Simulation summary

[MACE-MPA-0 (machine-learned potential)] antiperovskite Sr₃NSb: cell volume V = 141.3 Å³, number of formula units Z = 1